First-principles data

When body-centered cubic Li is calculated with WC, the cell volume V (2 atoms) is 41.40 Å³.
When moganite (SiO2) [C2/c] is calculated with r²SCAN, the cell volume V (Z = 12) is 455.4 Å³.